Calculated properties

PBEsol against the same mixture relaxed again gives CuYO3 [Pbcm] (compare: mixture) a PBEsol energy relative to the mixture of competing phases of 5 meV atom⁻¹.
r²SCAN+rVV10 predicts that CuInS2(101) (I-42d) with a LiI(110) (Fm-3m) overlayer has a work of separation (WoS) of 0.594 J m-2, a minimum interfacial distance of 2.35 Å and an interfacial dipole of -1.01 eV.
r²SCAN+U gives WYCa2O6 [P21/c] a magnitude of the spin contribution to the tungsten magnetic moment in the presence of SOC of 0.43 μ_B and a spin contribution to the total magnetic moment with SOC of 0.97 μB per formula unit.
r²SCAN + spin-orbit coupling predicts that mobile electrons in BiSbO3 [Pnnm] has a S (300 K, doping 1e+18 cm⁻³) of -545 μV K⁻¹, a S (300 K, doping 1e+19 cm⁻³) of -348 μV K⁻¹, a S (300 K, doping 1e+20 cm⁻³) of -162 μV K⁻¹ and a S (300 K, doping 1e+21 cm⁻³) of -42 μV K⁻¹.